{"formula": "Mg2Ag5Al", "sg": "Pbam", "xc": "DFT (r2SCAN)", "formation energy from the elements [eV per atom]": -0.1}
{"formula": "monoclinic Pd₆Sr₂GeSb", "sg": "C2/m", "xc": "DFT (r2SCAN)", "formation energy from the elements [eV per atom]": -0.7}
{"formula": "Tl4PaS4", "sg": "C2/m", "xc": "hybrid DFT (HSE06)", "calculated min. direct gap [eV]": 1.59}
{"formula": "As₂Te₃(001) (C2/m) on Cu₂WS₄(001) (I4̄2m)", "xc": "r²SCAN+rVV10", "work of separation W_sep [J/m^2]": 0.268, "shortest nearest-neighbor distance across the interface [Å]": 3.21, "interface dipole [eV]": 0.00766}
{"formula": "monoclinic Pt₅Ta (110) surface", "sg": "C2/m", "case": "14.1 Å thin film", "xc": "r²SCAN+SOC", "remark": "doubtful: it includes the strain energy of another functional's geometry", "surface formation energy [J/m^2]": 2.3}
{"formula": "amorphous As22Si16Se62", "xc": "r²SCAN+rVV10", "remark": "a learned potential made the glass; its conductivities tend to be high", "k_min(300 K) in the Cahill-Pohl model [W/m-K]": 0.25, "high-T Cahill-Watson-Pohl minimum thermal conductivity [W/m-K]": 0.26, "longitudinal sound speed cL [km/s]": 2.17, "transverse speed of sound [km/s]": 1.16}
{"formula": "ScOI", "sg": "C2/m", "case": "at 300 K", "xc": "r²SCAN+rVV10", "lattice thermal conductivity (κl) along [100] [W/m-K]": 0.74, "b-axis lattice thermal conductivity [W/m-K]": 6.9, "lattice thermal conductivity along [001] [W/m-K]": 4.3}
{"formula": "kesterite SnZnCu₂S₄", "case": "point defect Sn(Zn), Δμ at the growth limit of lowest defect ΔHf", "xc": "r²SCAN with HSE06 band edges", "remark": "further charges may be stable", "defect formation energy E^f for a mid-gap Fermi level [eV]": 1.25}
{"formula": "monoclinic C₂N₂Se₄", "sg": "P2₁/c", "xc": "N12", "conduction-band effective mass [mₑ]": 1.58}
{"formula": "monoclinic ordered Sn₀.₅Ge₀.₅", "sg": "C2/m", "xc": "PET-OMat-S (machine-learned potential)", "remark": "metallic, and in good metals electrons carry most of the heat; the lattice part leaves out scattering by electrons, so may be too high", "mean κ_lat (T = 300 K) [W/m-K]": 15.78, "Tr(κL)/3 at 300 K with zero isotopic mass variance [W/m-K]": 16.69}
{"formula": "TiTe5", "sg": "Cmcm", "xc": "DFT (r2SCAN)", "average interband ε2 from 800 to 2500 nm": 32.3, "mean absorption cross section per unit volume of a small sphere in water at wavelengths from 700 to 1350 nm [μm² per μm³]": 4.4, "mean absorption cross section per unit volume of a small sphere in water at wavelengths from 400 to 700 nm [μm² per μm³]": 13.4}
{"formula": "trigonal AlAu₂CoO₄", "sg": "P3̄m1", "xc": "hybrid DFT (HSE06)", "calculated band-gap energy [eV]": 1.7}
{"formula": "tetragonal BeAg₂SiTe₄", "sg": "I4̄", "xc": "DFT (r2SCAN)", "r2SCAN Eg w/o SOC [eV]": 1.27}
{"formula": "BaNiO2", "sg": "P6/mmm", "xc": "r²SCAN+U", "calculated band-gap energy [eV]": 1.1}
{"formula": "orthorhombic ZnHg₂S₃", "sg": "Cmc2₁", "case": "point defect Va(S), Wyckoff position 8b at (0.16, 0.18, 0.39)", "xc": "hybrid DFT (HSE06)", "E(+2/0) - E_VBM [eV]": 0.98, "E_CBM - E(+2/0) [eV]": 0.28}
{"formula": "rhombohedral Zn₂Rb₃F₉", "sg": "R3̄c", "xc": "DFT (r2SCAN)", "EFG Vzz (Rb) [×10²¹ V/m²]": 1.30, "EFG asymmetry parameter η at the Rb site": 0.35, "size of the Rb NMR quadrupolar coupling CQ [MHz]": 4.20, "highest nuclear quadrupole resonance frequency of rubidium [MHz]": 2.14, "EFG Vzz (Zn) [×10²¹ V/m²]": -0.36, "EFG asymmetry parameter η at the Zn site": 0.00}